First-principles data

## chalcopyrite GaAlAs2
r2SCAN results
remark: signs depend on the cell's orientation
linear electrooptic coefficient r63 (ionic term): 0.67 pm/V
linear electrooptic coefficient r41 (ionic term): 0.69 pm/V

## rhombohedral SrCaNF in R3m, rhombohedral
r2SCAN results
remark: signs depend on the cell's orientation
linear electrooptic coefficient r13 (ionic term): 3.32 pm/V
linear electrooptic coefficient r51 (ionic term): -0.92 pm/V
linear electrooptic coefficient r22 (ionic term): -0.17 pm/V
linear electrooptic coefficient r33 (ionic term): 0.00 pm/V